{"formula": "LiNbO3-type zinc metatitanate", "case": "positive charge carriers (holes)", "xc": "HSE06 + SOC", "maximum S²σ/τ at 300 K [×10¹⁰ W/(m K² s)]": 13, "maximum S²σ/τ at 600 K [×10¹⁰ W/(m K² s)]": 37, "maximum S²σ/τ at 900 K [×10¹⁰ W/(m K² s)]": 52}